Simulation summary

CaV3O8 (space group C2/m, monoclinic) was studied in PBEsol+U, where its highest polar longitudinal frequency equals 997 cm-1.
Ag2Sc2HfS6 (space group P-31m, trigonal) was studied in DFT-r2SCAN, where its highest polar longitudinal frequency equals 365 cm-1.
Experiment gives GaN (wurtzite, P63mc) a zone-centre LO phonon of 744 cm⁻¹ (A1 (E parallel to c)). rock-salt GaN (space group Fm-3m) was studied in DFT-r2SCAN, where its highest polar longitudinal frequency equals 673 cm-1.
Within DFT-r2SCAN, Y3Si6N11 (space group P4bm, tetragonal) is found to have a highest polar longitudinal frequency of 1214 cm-1.
Within r2SCAN and r2SCAN+rVV10, CaSc2Te4 (space group P2/m, monoclinic) is found to have a highest polar longitudinal frequency of 265 cm-1.
Within DFT-r2SCAN, La2P3N7 (space group C2/c, monoclinic) is found to have a highest polar longitudinal frequency of 1164 cm-1.
Within DFT-r2SCAN, K2Zn(NH2)4 (space group P-1) is found to have a highest polar longitudinal frequency of 3476 cm-1.
Within PBEsol+U, FeRhNbO6 (space group P42nm) is found to have a highest polar longitudinal frequency of 763 cm-1.
gamma-Hf(H2PO4)(PO4)·2H2O was studied in r2SCAN and r2SCAN+rVV10, where its highest polar longitudinal frequency equals 3628 cm-1.
Within DFT-r2SCAN, Ba2MgF6 (space group I4/mmm) is found to have a highest polar longitudinal frequency of 593 cm-1.
AuGaCr4S8 (space group F-43m, cubic) was studied in r2SCAN and PBEsol+U, where its highest polar longitudinal frequency equals 382 cm-1.
Lu3CuO6 (space group P-1, triclinic) was studied in DFT-r2SCAN, where its highest polar longitudinal frequency equals 663 cm-1.
Na6CoSe4 (space group P63mc, hexagonal) was studied in r2SCAN and HSE06, where its highest polar longitudinal frequency equals 249 cm-1.
Within r2SCAN and r2SCAN+rVV10, Ho(OH)2Cl (space group P21/m) is found to have a highest polar longitudinal frequency of 3721 cm-1.
Within DFT-r2SCAN, ordered Mg0.75Zn0.25O (space group Cm, monoclinic) is found to have a highest polar longitudinal frequency of 702 cm-1.
Pb2WO5 (space group C2/m) was studied in DFT-r2SCAN, where its highest polar longitudinal frequency equals 946 cm-1.
Within r2SCAN and HSE06, RbCuPdF5 (space group Pnma, orthorhombic) is found to have a highest polar longitudinal frequency of 579 cm-1.
SrMg3TiN4 (space group Cm, monoclinic) was studied in DFT-r2SCAN, where its highest polar longitudinal frequency equals 800 cm-1.
Within DFT-r2SCAN, α-lithium orthoborate is found to have a highest polar longitudinal frequency of 1406 cm-1.
MgSc2Te4 (space group Fd-3m, cubic) was studied in r2SCAN and r2SCAN+rVV10, where its highest polar longitudinal frequency equals 276 cm-1.
Within DFT-r2SCAN, La3Cu3Sb4 (space group I-43d, cubic) is found to have a highest polar longitudinal frequency of 170 cm-1.
NiTi2O2(PO4)2 (space group P21/c, monoclinic) was studied in r2SCAN+U and HSE06, where its highest polar longitudinal frequency equals 1232 cm-1.
Within DFT-r2SCAN, RbBi(SCN)4 (space group P21212) is found to have a highest polar longitudinal frequency of 2107 cm-1.
Within DFT-r2SCAN, SrMgP3O2N5 (space group P21/c) is found to have a highest polar longitudinal frequency of 1234 cm-1.
copper(II) selenate (space group Pnma, orthorhombic) was studied in r2SCAN and HSE06, where its highest polar longitudinal frequency equals 962 cm-1.
Within r2SCAN and r2SCAN+rVV10, Ca3AsP (space group P21/c, monoclinic) is found to have a highest polar longitudinal frequency of 331 cm-1.
hexagonal delafossite copper scandium oxide was studied in DFT-r2SCAN, where its highest polar longitudinal frequency equals 747 cm-1.
Within DFT-r2SCAN, BaSrMgTeO6 (space group F-43m, cubic) is found to have a highest polar longitudinal frequency of 742 cm-1.
Bi3O4Cl (space group C2/c, monoclinic) was studied in DFT-r2SCAN, where its highest polar longitudinal frequency equals 639 cm-1.
MgSc2VO6 (space group P1, triclinic) was studied in r2SCAN+U and HSE06, where its highest polar longitudinal frequency equals 811 cm-1.
Within DFT-r2SCAN, HfTiO4 (space group P21212) is found to have a highest polar longitudinal frequency of 800 cm-1.
Within DFT-r2SCAN, Ba3B6O11F2 (space group P21) is found to have a highest polar longitudinal frequency of 1411 cm-1.